crystal & space group & case & functional & remark & result \\
\hline
C(100) (Fd$\bar{3}$m) with a Bi$_{2}$Al$_{4}$O$_{9}$(001) (Pbam) overlayer & - & - & r2SCAN+rVV10 with HSE06 band edges & - & valence band step from the substrate to the film -0.473 eV; conduction band step from the substrate to the film -1.92 eV \\
orthorhombic La$_{3}$Cd$_{4}$ & Immm & in the unit cell of La$_{3}$Ga$_{4}$ & HSE & - & calculated VBM–CBM gap 0.00 eV \\
tetragonal Sc$_{2}$CrRh$_{9}$ & P4/mmm & - & r²SCAN & - & Cr quadrupolar coupling constant C$_{Q}$ (absolute value) 1.50 MHz; max. NQR freq. (Cr) 0.750 MHz \\
K2MnInCl6 & P-1 & - & r2SCAN+U+rVV10 & - & effective mass of electrons at an angle of 12° to the crystallographic b axis 0.72 m_0; m$_{e}$* (13° from a*) 1.0 m_0; effective electron mass along c* 10 m_0 \\
monoclinic BS$_{2}$ & P2$_{1}$/c & As replacing S, 4e Wyckoff site, (x, y, z) = (0.39, 0.74, 0.78) & HSE & - & donor level (+/0) above E$_{v}$ 0.57 eV; donor level (+/0) below E$_{c}$ 2.70 eV; acceptor level (0/-) above E$_{v}$ 2.21 eV; acceptor level (0/-) below E$_{c}$ 1.06 eV \\
tetragonal Ta$_{5}$V & P4/mmm & uniaxial strain ∥ [110]: +3%, transverse dimensions constant & HSE & - & lowest zone-centre optic mode frequency (negative when imaginary) 41.46 cm^-1 \\
triclinic ZnCdSn$_{2}$P$_{3}$As & P1 & biaxially strained by +2% in the (001) plane, cell otherwise fixed & HSE & - & lowest zone-centre optic mode frequency (negative when imaginary) 70.00 cm^-1 \\
monoclinic HfO$_{2}$ & - & S–Ta complex (S$_{\mathrm{O}}$–Ta$_{\mathrm{Hf}}$) & HSE & S_O–Ta_Hf(+5) may not be converged; the host may rearrange around S_O–Ta_Hf(+5); a level of S_O–Ta_Hf may be missing & transition level (5+/3+) above E$_{v}$ 1.30 eV; transition level (5+/3+) below E$_{c}$ 4.38 eV \\